Computed values

At the r2SCAN+rVV10 level, orthorhombic cesium thallium scandium sulfide (Cs2TlScS4) (#70) shows a distance between the nearest scandium and sulfur atoms of 2.44 Å, a distance between the nearest thallium and sulfur atoms of 2.54 Å and a distance between the nearest cesium and sulfur atoms of 3.69 Å.
According to PET-OMat-S (machine-learned potential), orthorhombic Mn2CoPt2Fe3 intermetallic (#38) has an arithmetic mean of the Voigt and Reuss shear moduli of 56.70 GPa, a Young's modulus (Voigt–Reuss–Hill average) of 151.5 GPa, a Poisson's ratio νH in the Hill approximation of 0.336, a polycrystalline longitudinal elastic wave velocity vl of 4.504 km s⁻¹, an aggregate shear-wave velocity VS of 2.239 km s⁻¹ and an elastic Debye temperature θD of 315.5 K.
At the r2SCAN level, tetragonal Nb2ZnIn intermetallic (#123) shows a volume-normalized absorption cross section of a small nanosphere in water (400–700 nm) of 12 μm²/μm³ and a volume-normalized absorption cross section of a small nanosphere in water (700–1350 nm) of 6.0 μm²/μm³.
At the r2SCAN level, monoclinic lanthanum zirconium fluoride (LaZrF7) (#4) shows a u_rms(F) along a at 298 K of 0.162 Å, a square root of the b-axis mean-square displacement of F at 298 K of 0.169 Å and a square root of the c-axis mean-square displacement (MSD) of F at 298 K of 0.137 Å.
According to r2SCAN, monoclinic strontium palladium gallium silicide (Sr2Pd6GaSi) (#12) has an EFG Vzz (Sr) of 1.09 ×10²¹ V/m², an EFG asymmetry parameter η at the Sr site of 0.28, a Sr quadrupolar coupling magnitude of 8.05 MHz, a highest zero-field quadrupole resonance frequency of the Sr nuclei of 1.33 MHz, an EFG Vzz (Ga) of -13.8 ×10²¹ V/m² and an EFG asymmetry parameter η at the Ga site of 0.22.
At the r2SCAN+rVV10 level, monoclinic YSbS3 (#11) (T/K = 300) shows a frequency at 50% cumulative lattice thermal conductivity for 100 nm grains of 66 1/cm and a frequency at 90% cumulative lattice thermal conductivity for 100 nm grains of 181 1/cm.
According to r2SCAN, a (001) slab of orthorhombic scandium indium telluride (ScInTe3) (#62) has a VBM depth below vacuum of 5.18 eV.
At the r2SCAN+rVV10 level, Ni5SnTe2 (I4/mmm) shows an energy per unit area required to peel a layer from the bulk of 29.7 meV/Å², an energy per atom required to isolate a layer from the bulk of 52 meV atom⁻¹, a density of states D(EF) of the free-standing layer of 0.52 per eV per atom, a monolayer work function of 4.34 eV and a layer height h from lowest to highest nucleus of 6.89 Å.
At the r2SCAN level, orthorhombic NbNi2Ir intermetallic (#63) shows a reflectance at a wavelength of 450 nm of 64 %, a reflectance at a wavelength of 550 nm of 61 %, a reflectance at a wavelength of 633 nm of 63 % and a reflectance at a wavelength of 650 nm of 63 %.
At the r2SCAN+rVV10 level, the Ge(110)/InP(110) interface shows a valence-band edge of Ge above that of InP of 0.79 eV. Measurements on the interface of Ge with InP find a valence band offset of 0.64 eV (in size, (110) face, amorphous Ge overlayer, photoemission).
At the r2SCAN+rVV10 level, monoclinic Tl4OIBr (#11) shows a ΔE_hull of 12 meV atom⁻¹, a cohesive energy of 2.94 eV atom⁻¹, a density ρ of 7.89 g/cm3 and a ΔEf with SOC of -0.687 eV atom⁻¹.
According to r2SCAN+rVV10, monoclinic PtSe2Cl2 (#12) has a hole DOS effective mass of 1.8 m_e, a valence band effective density of states Nv at 300 K of 5.8e+19 cm⁻³ and a valence-band separation Ev1 − Ev2 of 0.42 eV.